DFT results

Formula & Space group & Method & Result & measured \\
\hline
TlPbSbO3 & P-1 & r2SCAN+rVV10 & density 8.23 g/cm³; cohesive energy 4.03 eV/atom & - \\
Sc$_{7}$Sn & P$\bar{6}$m2, No. 187 & PBE & density 3.76 g/cm³; energy above competing phases 43 meV/atom; cohesive energy 4.19 eV/atom; states at Fermi level 1.50 per eV per atom & - \\
Mg$_{2}$InAlS$_{4}$ & I$\bar{4}$2m, No. 121 & r2SCAN & density 2.84 g/cm³; cohesive energy 3.85 eV/atom & - \\
Hf9Re5 & P63/mmc & r2SCAN & density 15.44 g/cm³; cohesive energy 7.05 eV/atom; states at Fermi level 0.976 per eV per atom & - \\
CsLi$_{3}$Bi$_{2}$ & P6$_{3}$/mmc, No. 194 & BEEF-vdW & density 4.93 g/cm³; states at Fermi level 0.33 per eV per atom & - \\
PtZnGe & F-43m & r2SCAN & density 10.68 g/cm³; energy above competing phases 31 meV/atom; cohesive energy 4.07 eV/atom; states at Fermi level 0.39 per eV per atom & - \\
BaTcSi & P4/nmm, No. 129 & PBE & density 4.86 g/cm³; cohesive energy 4.75 eV/atom; states at Fermi level 1.29 per eV per atom & - \\
MgZn$_{2}$O$_{3}$ & P6$_{3}$mc, No. 186 & PBEsol & density 4.738 g/cm³; mean distance to the nearest neighbour 1.973 Å; lattice constant a 3.256 Å; lattice constant c 15.50 Å; shortest distance from Zn to another atom 1.976 Å & - \\
Pb$_{2}$MgF$_{6}$ & P$\bar{3}$, No. 147 & r2SCAN+rVV10 & density 7.73 g/cm³; energy above competing phases 36 meV/atom; cohesive energy 4.47 eV/atom & - \\
ScMgZr$_{2}$ & P3m1, No. 156 & r2SCAN & density 4.39 g/cm³; cohesive energy 4.22 eV/atom; states at Fermi level 0.631 per eV per atom & - \\
SrOs2Ge2 & I4/mmm & r2SCAN & density 10.65 g/cm³; cohesive energy 5.42 eV/atom; states at Fermi level 0.522 per eV per atom & - \\
AgFeF$_{4}$ & R3, No. 146 & r2SCAN & density 4.97 g/cm³; cohesive energy 3.97 eV/atom & - \\
NaZr$_{2}$S$_{4}$ & R$\bar{3}$m, No. 166 & PBEsol & density 3.86 g/cm³; states at Fermi level 0.38 per eV per atom & - \\
NbCo2Rh5 & P4/mmm & r2SCAN & density 11.07 g/cm³; cohesive energy 5.63 eV/atom; states at Fermi level 0.66 per eV per atom & - \\
Ba2VO4 & I4/mmm & r2SCAN+U+rVV10 & density 6.17 g/cm³; energy above competing phases -4 meV/atom & - \\
Cu$_{7}$O$_{8}$ & P2/m, No. 10 & r2SCAN & density 5.38 g/cm³; cohesive energy 4.03 eV/atom; states at Fermi level 0.18 per eV per atom & - \\
Lu$_{3}$Os$_{4}$Ge$_{2}$ & P$\bar{6}$2m, No. 189 & r2SCAN & density 14.85 g/cm³; energy above competing phases 92 meV/atom; cohesive energy 6.38 eV/atom; states at Fermi level 0.86 per eV per atom & - \\
Pd$_{2}$CdTe & I4/mmm, No. 139 & r2SCAN & density 10.17 g/cm³; cohesive energy 3.12 eV/atom; states at Fermi level 0.22 per eV per atom & - \\
GdHf$_{2}$TaB$_{6}$ & Pm, No. 6 & r2SCAN & density 10.54 g/cm³; cohesive energy 6.96 eV/atom; states at Fermi level 0.29 per eV per atom & - \\
Mg(NH$_{2}$)$_{2}$ & Ibam, No. 72 & r2SCAN+D3 & density 1.34 g/cm³; energy above competing phases 41 meV/atom & Mg(NH2)2 (I41/acd): density 1.39 g/cm³ (298 K) \\
NaCa$_{2}$GdTe$_{4}$ & I4/mmm, No. 139 & r2SCAN & density 4.99 g/cm³; energy above competing phases 19 meV/atom; cohesive energy 4.02 eV/atom & - \\
Li$_{6}$MgBr$_{6}$Cl$_{2}$ & R3m, No. 160 & r2SCAN & density 3.24 g/cm³; cohesive energy 3.26 eV/atom & - \\
SrCaInN & Cmcm, No. 63 & PBEsol & density 4.52 g/cm³; states at Fermi level 0.33 per eV per atom & - \\
TlI-type SnS & - & r2SCAN+rVV10 & density 5.25 g/cm³; energy above competing phases 23 meV/atom; cohesive energy 3.77 eV/atom & SnS (Pnma): cohesive energy 682 kJ/mol (heats of formation); SnS (orthorhombic, Pnma): density 5.08 g/cm³ \\
1T-LiTiS$_{2}$ & P$\bar{3}$m1, No. 164 & r2SCAN+rVV10 & density 3.11 g/cm³; energy above competing phases -37 meV/atom; cohesive energy 4.82 eV/atom & - \\
TaNiP & Pnma, No. 62 & r2SCAN & density 11.76 g/cm³; energy above competing phases 0 meV/atom; cohesive energy 6.14 eV/atom; states at Fermi level 0.13 per eV per atom & - \\
Nb$_{2}$RuSi & Cmmm, No. 65 & r2SCAN & density 8.40 g/cm³; cohesive energy 6.20 eV/atom; states at Fermi level 1.02 per eV per atom & - \\
K$_{4}$Mn$_{3}$F$_{11}$ & Pm, No. 6 & r2SCAN+U & density 3.07 g/cm³; energy above competing phases 45 meV/atom & - \\
YBr & P21/m & r2SCAN+rVV10 & density 4.85 g/cm³; energy above competing phases 32 meV/atom; cohesive energy 4.35 eV/atom; states at Fermi level 0.37 per eV per atom & - \\
antifluorite Na$_{2}$Te & - & r2SCAN+rVV10 & density 3.05 g/cm³; energy above competing phases -200 meV/atom; cohesive energy 2.70 eV/atom & density 2.9 g/cm³, cohesive energy 2.52 eV per atom (heats of formation) \\
C$_{6}$H$_{2}$O$_{2}$Cl$_{4}$ & P2$_{1}$/c, No. 14 & r2SCAN+D4 & density 2.04 g/cm³; energy above competing phases 164 meV/atom & - \\
K2SnBr6 & P21 & PBEsol & density 3.66 g/cm³ & K2SnBr6 (phase not stated): density 3.783 g/cm³ \\